{"formula": "WNbSe3Te", "sg": "P3m1, #156", "case": "neutral V_Se defect (site 2 of 6), 48-atom supercell, elemental reference states", "xc": "r2SCAN+rVV10", "formation energy E_f [eV]": 3.94}
{"formula": "La4Pb3SiO4", "sg": "I4mm", "xc": "MACE-MPA-0 (machine-learned potential)", "remark": "without LO-TO splitting", "highest Γ-point phonon frequency [cm⁻¹]": 463}
{"formula": "Ga5As3S3", "sg": "Pmm2", "xc": "r2SCAN + SOC", "valence-band spin-splitting energy [meV]": 0.00, "valence-band spin-splitting strength α_v [eV Å]": 0.22, "spin-orbit-induced spin splitting in the conduction band [meV]": 0.00}
{"formula": "Zn8AuIr2", "sg": "Cmmm, #65", "xc": "DFT (r2SCAN)", "optical reflectivity R at 450 nm [%]": 46, "optical reflectivity R at 550 nm [%]": 57, "optical reflectivity R at 633 nm [%]": 61, "optical reflectivity R at 650 nm [%]": 62}
{"formula": "Sn2Rh2La", "sg": "P4/nmm, #129", "xc": "PBEsol + SOC", "intraband plasma frequency Ω_p [eV]": 3.8, "rms Fermi velocity √⟨v_F²⟩ [×10⁶ m/s]": 0.42, "electron–phonon coupling-weighted log-average phonon energy ħω_log [meV]": 8.7, "λ-weighted rms phonon frequency √⟨ω²⟩ [meV]": 12, "EPC constant λ × second moment of the phonon energy ⟨ω²⟩ [meV²]": 84, "phonon energy at which the cumulative electron-phonon coupling λ(ω) reaches half its total [meV]": 8.3}
{"formula": "Cs3As", "sg": "P63cm, #185", "xc": "r2SCAN0", "computed min. direct gap [eV]": 1.33}
{"formula": "ordered Zr0.5Ti0.5Se1.5Te0.5", "sg": "P3m1, #156", "xc": "HISS", "remark": "doubtful", "average DOS within approximately ±0.4 eV of the Fermi level [states/eV per atom]": 0.121}
{"formula": "AlAcN2", "sg": "P212121, #19", "xc": "DFT (r2SCAN)", "modulus of rigidity (G) [GPa]": 60, "Young modulus [GPa]": 155}
{"formula": "Fe3VZr2", "sg": "R-3m, #166", "xc": "optB88-vdW+SOC", "remark": "doubtful", "average DOS within approximately ±0.2 eV of the Fermi level [states/eV per atom]": 1.155, "largest local spin magnetic moment μ_spin [μB]": 1.429, "maximum absolute m_orb over all atomic sites [μB]": 0.052}
{"formula": "NpTl2Te2O8", "sg": "P-1, #2", "case": "Mössbauer signal from 237Np nuclei", "xc": "DFT (r2SCAN)", "isomeric shift of Np referred to NpAl2 [mm/s]": -52}
{"formula": "Au2YLaGe2", "sg": "P3m1, #156", "xc": "DFT (r2SCAN)", "volume [Å³ per atom]": 22.4}
{"formula": "non-crystalline Te0.77Ga0.17Se0.06", "xc": "r2SCAN+rVV10", "remark": "a learned potential made the glass; its conductivities tend to be high", "κ_min (Cahill-Pohl, 300 K) [W/(m·K)]": 0.25, "Cahill-Pohl minimum thermal conductivity at high temperature [W/(m·K)]": 0.25, "v_L [km/s]": 2.26, "S-wave velocity [km/s]": 1.25}
{"formula": "C8H15ClN4O3", "sg": "P-1, #2", "xc": "r2SCAN+rVV10", "electron density-of-states effective mass [mₑ]": 8.0, "effective density of states at the conduction band edge at 300 K [cm⁻³]": 5.7e+20, "gap to the next-higher conduction band [eV]": 0.05, "hole mass [mₑ]": 10, "m*_DOS,h [mₑ]": 8.2, "valence band effective density of states N_v at 300 K [cm⁻³]": 5.9e+20}
{"formula": "interface between osmium and a-ZrO2", "xc": "DFT (r2SCAN)", "remark": "a learned potential made the glass; this method failed a lab check: effective work function on HfO₂", "EWF [eV]": 4.46}
{"formula": "NaYPO4F", "sg": "C2/m, #12", "case": "Na_Y defect", "xc": "r2SCAN with HSE06 band edges", "remark": "further charges may be stable", "trap level E_t − E_v (1−/2−) [eV]": 2.44, "trap depth E_c − E_t (1−/2−) [eV]": 5.08}
{"formula": "C22H13IO2", "sg": "P-1, #2", "xc": "r2SCAN+rVV10", "⟨V_Bader⟩(C) [Å3]": 10.5, "⟨V_Bader⟩(H) [Å3]": 6.7, "⟨V_Bader⟩(O) [Å3]": 16.6, "⟨V_Bader⟩(I) [Å3]": 46.1}